First-principles data

Within r2SCAN meta-GGA, orthorhombic Tc<sub>2</sub>FeSi in Pmn2<sub>1</sub>, #31 is found to have a shear modulus of 52 GPa and a Young's modulus of 144 GPa. Within r2SCAN meta-GGA, monoclinic La<sub>4</sub>B<sub>6</sub>O<sub>15</sub> in C2/c, #15 is found to have a theoretical VBM–CBM gap of 5.18 eV. La2Ni4SbP3 in P-4m2 was studied in r2SCAN meta-GGA, where its shear modulus equals 55.7 GPa, its Young's modulus equals 146 GPa, its Poisson coefficient equals 0.31, its crystallographic density D<sub>x</sub> equals 7.28 g/cc, its bulk modulus −V(∂P/∂V) equals 130 GPa and its Ranganathan–Ostoja-Starzewski anisotropy index equals 0.25. rhombohedral Tl<sub>3</sub>CeSb<sub>3</sub>Se<sub>8</sub> in R-3m, #166 was studied in r2SCAN+rVV10, where its thallium 6s occupation number per atom equals 1.9, its band center ε_6s − E<sub>VBM</sub> of occupied Tl states equals -5.00 eV, its thallium 6p occupation number per atom equals 1.0, its cerium 5d occupation number per atom equals 2.1, its cerium 4f occupation number per atom equals 1.0 and its band center ε_4f − E<sub>VBM</sub> of occupied Ce states equals -1.41 eV. Within r2SCAN+rVV10, monoclinic Y<sub>2</sub>GeTe<sub>4</sub> in C2/m, #12 is found to have a B/G of 1.76, a longitudinal speed of sound of 3.49 km s⁻¹, a transverse acoustic velocity of 1.98 km s⁻¹, a mean sound speed of 2.20 km s⁻¹, a T<sub>D</sub> of 205 K and a minimal lattice thermal conductivity (k<sub>min</sub>) of 0.41 W/(m·K). Within r2SCAN meta-GGA, monoclinic ZnAl<sub>5</sub> in Cm, #8 is found to have a spectral extent of optical hyperbolicity of 0.00 eV and a mean imaginary dielectric constant ε₂ due to interband transitions at wavelengths of 800 to 2500 nm of 81. Within r2SCAN+SOC, orthorhombic NaLi<sub>2</sub>AgS<sub>2</sub> in Ibam, #72 is found to have a r²SCAN bandgap including SOC of 2.90 eV. the VNi<sub>3</sub>(101)/MgO(100) interface was studied in r2SCAN+rVV10 (remark: this method failed a lab check: work of separation), where its ideal work of separation equals 1.33 J/m2.